Simulation summary

Compound & Symmetry & Case & Method & Remark & Result & experiment \\
\hline
Zn$_2$PbO$_4$ & Fd$\bar{3}$m, No. 227 & - & PBEsol+U+SOC & - & lowest Γ-point phonon frequency excluding acoustic modes (imaginary reported as negative) 98.21 1/cm & - \\
Si$_5$C$_3$ & P$\bar{4}$m2, No. 115 & at 6 GPa & WC & - & calculated E$_g$ 0.0 eV & - \\
scandium orthoaluminate & R3c, No. 161 & - & r2SCAN & - & c$_{13}$ 98.25 GPa; c$_{33}$ 260.2 GPa; c$_{44}$ 110.5 GPa; VRH Poisson's ratio 0.261; longitudinal sound speed in the polycrystalline material 9.164 km s⁻¹; transverse wave speed c$_T$ in a polycrystalline solid 5.210 km s⁻¹ & ScAlO3 (Pnma): transverse speed of sound 4.86 km/s (polycrystal, bulk density 4.15 g/cm3); ScAlO3 (perovskite, Pnma): longitudinal speed of sound 10.08 km/s (isotropic aggregate value) \\
Zr$_2$AuAl$_2$ (100) & P4/mbm, No. 127 & 13.1 Å film & HSE06 & doubtful: it includes the strain energy of another functional's geometry & surface formation energy 2.0 J/m² & - \\
PbCrVO$_5$ & C2/c, No. 15 & - & r²SCAN+U & - & formation energy -2.1 eV per atom & - \\
K$_2$PbZnF$_6$ & Fm$\bar{3}$m, No. 225 & - & r2SCAN & - & mean atomic volume 17 Å^3/atom & - \\
Mo6PCl17 & Imm2 & - & r²SCAN+U+rVV10 & - & formation energy -1.0 eV per atom & - \\
Ba$_2$AgTe & Cmcm, No. 63 & - & r²SCAN+rVV10 & - & formation energy -1.1 eV per atom & - \\
wurtzite-derived Mg$_2$SbN$_3$ & - & H interstitial defect (H$_\text{i}$), in the growth that favours it most & r²SCAN with HSE06 band edges & - & formation energy with the Fermi level at midgap 0.42 eV & - \\
SrNi$_2$Fe(PO$_4$)$_3$ & Imma, No. 74 & - & r²SCAN+U and PBEsol+U & - & static relative permittivity 9 & - \\
AgAlSeS & I212121 & electrons & HSE06+SOC & - & (PF/τ)_max (300 K) 1.9 ×10¹⁰ W/(m K² s); (PF/τ)_max (600 K) 5.1 ×10¹⁰ W/(m K² s); (PF/τ)_max (900 K) 9.1 ×10¹⁰ W/(m K² s) & - \\
tetragonal NbP(001) on a cubic ZnSe(110) substrate & - & - & r²SCAN+rVV10 with HSE06 band edges & this method failed a lab check: a barrier's change between two metals on one substrate & Schottky barrier Φ$_n$ 0.790 eV; Schottky barrier Φ$_p$ 1.55 eV & - \\